ordered Zn0.25Cd0.75S [No. 215] was studied in MACE-MPA-0 (machine-learned potential), where its volume of the unit cell equals 196.9 Å³, its number of atoms in the cell equals 8 and its volume per atom equals 24.61 Å³.
Within DFT-PBEsol, α-cristobalite GeO2 is found to have a unit cell volume (Z = 4) of 178.5 Å³ and a volume per atom of 14.88 Å³.
Within CHGNet 0.3.0 (machine-learned potential), CdSe [No. 225] is found to have a cell volume V of 194.0 Å³ and a number of atoms in the cell of 8.
Ca3Al2TiSn2O12 [No. 142] was studied in DFT-r2SCAN, where its cell volume V equals 1960 Å³ and its number of formula units Z equals 8.
LaMnCoP2 [No. 119] was studied in DFT-r2SCAN, where its unit-cell volume equals 169.5 Å³ and its number of atoms in the cell equals 10.
Tl2MgSiSe4 [No. 15] was studied in r2SCAN+rVV10, where its volume of the unit cell equals 1793 Å³ and its number of formula units Z equals 8.
Bi2I4O13 [P212121] was studied in rev-vdW-DF2, where its cell volume (Z = 4) equals 1190 Å³ and its volume per atom equals 15.66 Å³.
TlTaS3 [No. 62] was studied in LAK, where its unit cell volume equals 504.6 Å³ and its number of formula units Z equals 4.
Mg10Al3Tl [No. 8] was studied in DFT-PBE, where its cell volume equals 616.7 Å³ and its number of formula units Z equals 2.
Cs2PdCuCl6 [No. 139] was studied in DFT-PBEsol, where its conventional cell volume equals 479.6 Å³ and its number of atoms in the cell equals 20.
Within PET-OMat-S (machine-learned potential), Cu2Sc2S3Te [No. 5] is found to have a unit cell volume (16 atoms) of 318.1 Å³.
Within mBEEF, antifluorite Rb2S [Fm-3m] is found to have a unit-cell volume of 478.6 Å³ and a number of formula units Z of 4.
CaRh3Ge2 [No. 191] was studied in OFR2, where its cell volume V equals 101.1 Å³ and its number of atoms in the cell equals 6.
Within DFT-r2SCAN, Sc2Ni3 [No. 64] is found to have a cell volume (Z = 4) of 298.8 Å³.
LaAl3 [No. 221] was studied in PET-OMat-S (machine-learned potential), where its conventional cell volume (4 atoms) equals 88.06 Å³.
Zr28Ti8CoIn8Pb8C20Bi3 [No. 8] was studied in DFT-r2SCAN, where its unit cell volume (Z = 2) equals 2762 Å³.
CsCuCdSe2 [Cmme] was studied in PET-OMat-S (machine-learned potential), where its unit cell volume (Z = 4) equals 625.6 Å³.
Within DFT-PBEsol, IrMn [No. 123] is found to have a unit cell volume of 25.33 Å³ and a number of formula units Z of 1.
ordered Ta0.5Nb1.5Ni [No. 38] was studied in DFT-PBEsol, where its conventional cell volume equals 181.0 Å³ and its number of atoms in the cell equals 12.
TiMnFe4 [No. 216] was studied in DFT-r2SCAN, where its unit cell volume (Z = 4) equals 309.1 Å³ and its volume per atom equals 12.88 Å³.
ScO2 [No. 71] was studied in DFT-r2SCAN, where its unit-cell volume equals 159.5 Å³ and its number of formula units Z equals 4.
La5PAs4 [No. 71] was studied in r2SCAN+D3(BJ)-ATM, where its unit cell volume equals 581.9 Å³, its number of formula units Z equals 2 and its volume per atom equals 29.09 Å³.
Within r2SCAN+rVV10, Ba2ScInTe5 [No. 36] is found to have a volume of the unit cell of 1271 Å³, a number of atoms in the cell of 36 and a volume per atom of 35.30 Å³.
Within r2SCAN+rVV10, Sb5AsTe3 [P3m1] is found to have a cell volume (9 atoms) of 275.3 Å³.